Calculated properties

When the 57Fe Mössbauer spectrum of Tl2Fe2O7 (space group R-3m) is calculated with r2SCAN, the average isomer shift relative to α-Fe is 0.08 mm/s.

When the 193Ir Mössbauer spectrum of CaRhIrO6 (space group P-31c) is calculated with r2SCAN, the Ir isomer shift δ (vs. Ir metal) is 0.58 mm/s.

When molybdenum monoarsenide (space group P4/nmm) is calculated with HSE06, the lowest Γ-point phonon frequency excluding acoustic modes (imaginary reported as negative) is 140.7 cm-1.

When KMoO3(IO3) (space group P21/c) is calculated with r2SCAN, the magnitude of the Mo quadrupole coupling constant is 3.48 MHz, the highest-frequency Mo NQR line is 1.03 MHz, the main component Vzz of the EFG tensor at I is -55.8 ×10²¹ V/m², the I-site field-gradient asymmetry parameter is 0.25, the magnitude of the I quadrupole coupling constant is 927 MHz and the highest-frequency I NQR line is 275 MHz.

When CsNiMnCl6 (space group C2) is calculated with HSE06, the calculated band-gap energy is 1.8 eV.

We ran r2SCAN on Rb3Nb(O2)4 (space group I-42m) and found that its frequency of the strongest Raman-active phonon is 910 cm-1, its area percentage of the strongest Raman peak is 23, its Raman efficiency (strongest line) is 66 ×10⁻⁹ per cm per sr, its total Raman efficiency S_tot is 290 ×10⁻⁹ per cm per sr and its mean ε∞ is 2.67.

We ran r2SCAN on LaNi2Cu10 (space group Fmmm) and found that its number of 5d electrons per lanthanum atom in filled states is 2.5, its centroid of the occupied La 5d PDOS (EF = 0) is -3.13 eV, its number of 4f electrons per lanthanum atom in filled states is 0.2, its centroid of the occupied La 4f PDOS (EF = 0) is -2.29 eV, its number of 3d electrons per nickel atom in filled states is 8.9 and its centroid of the occupied Ni 3d PDOS (EF = 0) is -1.64 eV.

We ran BEEF-vdW on an atomically thin sheet of Ge3Te4 (space group R-3m) (thickness 1 layer) and found that its calculated band-gap energy is 0.0 eV.

When MgSb (space group Pbca) is calculated with r2SCAN+rVV10 shifted to the HSE06 gap, the long-wavelength refractive index is 3.78, the high-frequency dielectric constant ε∞ is 14.3, the real part of the complex refractive index at 589 nm is 4.61, the optical birefringence (λ → ∞) is 0.288, the refractive-index anisotropy at 589 nm is 0.686 and the direct optical absorption onset E_onset at 1 μm⁻¹ is 1.16 eV.

When Li5TaO5 (space group C2/m) is calculated with r2SCAN, the shear modulus is 75.2 GPa, the modulus of elasticity in tension is 184 GPa, the Poisson ratio (ν) is 0.22, the ρ is 4.61 g cm⁻³, the hydrostatic bulk modulus is 107 GPa and the universal anisotropy is 0.55.

We ran r2SCAN on Rb2CdHf3O8 (space group R3m) and found that its NN Hf–O separation is 2.08 Å, its NN Cd–O separation is 2.19 Å and its NN Rb–O separation is 2.78 Å.

We ran r2SCAN+U on CaLaMo2O8 (space group I-4) and found that its main component Vzz of the EFG tensor at Ca is -1.64 ×10²¹ V/m², its Ca-site field-gradient asymmetry parameter is 0.00, its magnitude of the Ca quadrupole coupling constant is 1.61 MHz, its highest-frequency Ca NQR line is 0.346 MHz, its main component Vzz of the EFG tensor at La is 3.78 ×10²¹ V/m² and its La-site field-gradient asymmetry parameter is 0.00.

When TiIrSn (space group F-43m) is calculated with r2SCAN, the number of 3d electrons per titanium atom in filled states is 2.7, the centroid of the occupied Ti 3d PDOS (EF = 0) is -1.67 eV, the number of 5d electrons per iridium atom in filled states is 8.1, the centroid of the occupied Ir 5d PDOS (EF = 0) is -2.82 eV, the number of 5s electrons per tin atom in filled states is 1.4 and the centroid of the occupied Sn 5s PDOS (EF = 0) is -7.75 eV.

We ran r2SCAN on CsIn3 (space group I-4m2) and found that its electron effective mass in the ab plane is 0.11 m₀ and its electron effective mass along [001] is 0.37 m₀.

When tetragonal BaNb7O9 (001) on top of cubic SrO (100) is calculated with r2SCAN+rVV10 (remark: this method failed a lab check: work of separation), the separation work is 1.07 J/m^2.

When CdBiSb (space group C2) is calculated with r2SCAN+rVV10, the stiffness coefficient c44 is 4.3 GPa, the stiffness coefficient c55 is 4.8 GPa, the stiffness coefficient c66 is 28.6 GPa, the stiffness coefficient c15 is 2.6 GPa, the stiffness coefficient c25 is 2.2 GPa and the stiffness coefficient c35 is 6.4 GPa.

When YSb3S6 (space group P21/m) is calculated with r2SCAN+rVV10, the Pugh's ratio B/G is 1.71, the speed of sound (longitudinal) is 3.74 km/s, the transverse sound velocity is 2.14 km/s, the Debye-averaged speed of sound is 2.38 km/s, the θ_Debye is 244 K and the κ_min is 0.53 W/m·K.

When BiScGeO5 (space group C2/c) is calculated with r2SCAN, the magnitude of the Sc quadrupole coupling constant is 36.3 MHz, the highest-frequency Sc NQR line is 7.09 MHz, the main component Vzz of the EFG tensor at Ge is 4.39 ×10²¹ V/m², the Ge-site field-gradient asymmetry parameter is 1, the magnitude of the Ge quadrupole coupling constant is 20.8 MHz and the highest-frequency Ge NQR line is 3.17 MHz.

When proustite silver thioarsenite is calculated with r2SCAN, the direction-averaged hole mass mh (harmonic mean) is 0.549 m₀.

When (N2H6)(H2PO4)2 (space group P21/c) is calculated with r2SCAN+rVV10, the number of 2p electrons per nitrogen atom in filled states is 3.8, the centre of gravity of the occupied N 2p states with respect to the top of the valence band is -6.99 eV, the number of 1s electrons per hydrogen atom in filled states is 0.4, the centre of gravity of the occupied H 1s states with respect to the top of the valence band is -7.02 eV, the number of 3p electrons per phosphorus atom in filled states is 1.1 and the centre of gravity of the occupied P 3p states with respect to the top of the valence band is -4.85 eV.

When ordered Sr0.5Ca0.5AgF3 (space group P21/c) is calculated with r2SCAN, the formation enthalpy is -2.9 eV per atom.

When La2NiCuGe2 (space group P-6m2) (biaxial ε∥ = +1%, (0001) plane) is calculated with MACE-MPA-0 (machine-learned potential), the average volume per atom is 22 Å3/atom.

We ran DD-RSH-CAM on Ta on Ga's site in wolframite-type GaTaO4 (space group P2/c) and found that its emission linewidth at room temperature for hole capture by the +1 charge state is 0.71 eV.

When ZnB6N6 (space group P-62m) is calculated with r2SCANh, the calculated band-gap energy is 1.4 eV.